First-principles data

| formula | symmetry | case | theory | remark | result | experimental value |
|---|---|---|---|---|---|---|
| PbLiP | P4/nmm | - | vdW-DF-cx | - | calculated band gap Eg 0.2 eV | - |
| antiperovskite BiCa3N | - | - | r²SCAN+SOC | - | r2SCAN+SOC band gap 0.39 eV | - |
| Ni3GaAs3 | Cm | - | r²SCAN+rVV10 | - | crystal density 7.63 g/cc; energy above the lowest-energy combination of other phases 74 meV atom⁻¹; cohesive energy Ec 4.13 eV per atom; DOS at the Fermi level 0.37 per eV per atom | - |
| Ca5ZnO6 | C2/m | N on O's site, site 8j at 0.24 0.34 0.75 | r²SCAN with HSE06 band edges | further charges may be stable | zero-phonon line (ZPL) for electron capture at q = 0 2.94 eV; Franck-Condon shift dFC for capture of an electron by a center of charge 0 1.05 eV; avg. phonon energy (e⁻ capture at q = 0) 52 meV; lower limit of the Huang-Rhys parameter for electron capture at q = 0 20.4; classical ΔEb for nonradiative electron capture at charge 0 0.85 eV; photoluminescence peak energy for radiative recombination of a conduction-band electron with the defect in charge state 0 1.89 eV | - |
| rhombohedral NiS(02-21)/cubic LaPb3(110) junction | - | - | r²SCAN+rVV10 | - | ideal work of separation (W_sep) 1.87 J m⁻²; shortest interfacial contact distance 2.75 Å; contact potential difference 2.09 eV | - |
| CuBaSiTe3 | Pc | - | r²SCAN's bands fitted to HSE06's (with spin-orbit coupling) | - | HSE06+SOC band gap of the bands used 1.95 eV | - |
| β-PbO | Pbcm | - | DD-r²SCANH | - | calculated band gap Eg 3.3 eV | band gap = 2.8 eV (massicot) |
| NiSi64 | P-43m | - | r²SCAN | - | volume per atom 20 Å³/atom | - |
| V2NaO4 | C2/c | - | r²SCAN | - | shear modulus μ 39 GPa; tensile modulus 101 GPa | - |
| rock-salt AlN | - | H_{i} | r²SCAN with HSE06 band edges | - | trap level Et − Ev (1+/1−) 4.12 eV; trap depth Ec − Et (1+/1−) 1.93 eV | - |
| ordered Sb2Se0.75S2.25 | P-1 | H_{i} | r²SCAN+rVV10, against HSE06's band edges | - | depth of the deepest CTL from the closest band edge 0.52 eV; donor transition level below the conduction band minimum 0.52 eV; acceptor charge transition level referenced to the VBM 1.16 eV; formation energy of H_i⁺ at the VBM -0.03 eV | - |
| MgIn2Bi | P4/mmm | - | r²SCAN+rVV10 | - | volume per atom 26 Å³/atom | - |